## tetragonal Ca1 H4 Zn1 (space group I-42m, tetragonal)
DFT-r2SCAN results
volume: 11.7 Å³ per atom

## rhombohedral Na1 O3 Pa1 (space group R-3, rhombohedral)
DFT-PBEsol results
volume: 15.7 Å³ per atom